We ran r²SCAN+D3(BJ) on orthorhombic B<sub>2</sub>NP [#35] and found that its unit cell volume is 102.9 Å³ and its number of formula units Z is 2. When ReB2-type ruthenium diboride [#194] is calculated with PET-OMAD-S (machine-learned potential), the unit cell volume is 52.61 Å³ and the number of atoms in the cell is 6. When tetragonal Au<sub>4</sub>In<sub>2</sub>La [#139] is calculated with vdW-DF2, the unit cell volume is 352.8 Å³ and the number of formula units Z is 2. We ran r2SCAN on hexagonal B<sub>8</sub>Nb<sub>7</sub>Ru<sub>6</sub> [#175] and found that its unit cell volume (Z = 1) is 245.5 Å³. We ran r2SCAN on trigonal F<sub>3</sub>Li<sub>2</sub>Na [#164] and found that its unit cell volume (6 atoms) is 55.80 Å³ and its volume per atom is 9.300 Å³. We ran MACE-MPA-0 (machine-learned potential) on tetragonal LaNaO<sub>6</sub>Sn<sub>2</sub> [#121] and found that its unit cell volume is 265.4 Å³, its number of atoms in the cell is 20 and its volume per atom is 13.27 Å³. We ran PBE on hexagonal C<sub>2</sub>SiZr [#186] and found that its unit cell volume is 107.8 Å³ and its number of formula units Z is 2. We ran r2SCAN on monoclinic sodium hydroxide [#11] and found that its unit cell volume (Z = 2) is 61.85 Å³ and its volume per atom is 10.31 Å³.